NaNbO3 (sodium metaniobate) [P4mm, no. 99] by MACE-MPA-0 (machine-learned potential) -> unit cell volume (Z = 1) 66.12 Å³
MnPtNi6 [P4/mmm, no. 123] by PBE -> unit cell volume 94.49 Å³, number of formula units Z 1, volume per atom 11.81 Å³
InMnSn [P4/nmm, no. 129] by PBEsol -> unit cell volume (Z = 2) 120.6 Å³, volume per atom 20.10 Å³
In11CrMo12O48 [Cmmm, no. 65] by r2SCAN+U -> unit cell volume (Z = 2) 1716 Å³
InAl3AsBi3 [Amm2, no. 38] by PBEsol+SOC -> unit cell volume (16 atoms) 496.1 Å³
Ti2BO4 [Fd-3m] by PBE -> unit cell volume (Z = 8) 490.0 Å³
α-perfluoromethane by LDA -> unit cell volume 220.1 Å³, number of atoms in the cell 20
Nb6CN2 [P312, no. 149] by r2SCAN+SOC -> unit cell volume 122.6 Å³, number of atoms in the cell 9
BSF [P21/m, no. 11] by vdW-DF3-opt1 -> unit cell volume (Z = 2) 88.13 Å³
PdFe2 [P-3m1, no. 164] by EAM (force field) -> unit cell volume (Z = 1) 38.67 Å³
PbSbO2Br [Cmcm] by BEEF-vdW -> unit cell volume 425.4 Å³, number of formula units Z 4
Pb3Zr2Se7 [I4/mmm] by PBEsol -> unit cell volume (24 atoms) 661.5 Å³
ScIr2CuB2 [Cmmm, no. 65] by r2SCAN+D3(BJ)-ATM -> unit cell volume (12 atoms) 147.3 Å³
Li2RhGeO6 [Pnn2] by r2SCAN -> unit cell volume (Z = 2) 195.2 Å³
HfTiO4 (hafnium titanate) [I-4m2, no. 119] by LDA (remark: doubtful) -> unit cell volume 147.6 Å³, number of atoms in the cell 12
Ta2WMo [P4mm, no. 99] by r2SCAN -> unit cell volume 67.27 Å³, number of formula units Z 1, volume per atom 16.82 Å³
Rb32HfTi7O32 [P1, no. 1] by r2SCANh -> unit cell volume 1547 Å³, number of formula units Z 1
Y2Rh3B3C2 [P4/nmm, no. 129] by r2SCAN+rVV10 -> unit cell volume 251.4 Å³, number of atoms in the cell 20
MgZrCl6 [P-31m, no. 162] by PBE -> unit cell volume (Z = 2) 445.9 Å³
MoRh2 [Pnma, no. 62] by r2SCAN -> unit cell volume (Z = 4) 170.4 Å³
CuCdAl3Sb2Te3 [Imm2] by r2SCAN+rVV10 -> unit cell volume 589.0 Å³, number of atoms in the cell 20
PtPbBiO6 [P312, no. 149] by HSE06 -> unit cell volume (Z = 1) 123.2 Å³
CuFe2Si [Fm-3m, no. 225] by r2SCAN (remark: doubtful) -> unit cell volume 183.4 Å³, number of atoms in the cell 16
FeNi7B4 [Cmm2] by HSE12 (remark: doubtful) -> unit cell volume 211.9 Å³, number of formula units Z 2, volume per atom 8.828 Å³
GeSi4C5 [R3m, no. 160] by GFN1-xTB (tight binding) -> unit cell volume (hexagonal axes, 30 atoms) 366.2 Å³
Bi4TeS2 [R-3m] by rev-vdW-DF2 -> unit cell volume (hexagonal axes) 638.0 Å³, number of formula units Z 3
MnFe2Co [F-43m] by r2SCAN -> unit cell volume (16 atoms) 191.7 Å³
BaRhNiGa2 [I-4m2, no. 119] by rVV10 -> unit cell volume 211.7 Å³, number of formula units Z 2
Ag2ZnCl4 [Fd-3m, no. 227] by LAK -> unit cell volume (Z = 8) 1344 Å³
V2As2P [C2/m, no. 12] by PBE -> unit cell volume (20 atoms) 318.0 Å³
La6InPb2 [P-62m, no. 189] by PET-OMAD-S (machine-learned potential) -> unit cell volume (Z = 1) 296.2 Å³
SrNi2Si2N [I4/mmm, no. 139] by PBEsol -> unit cell volume 171.0 Å³, number of formula units Z 2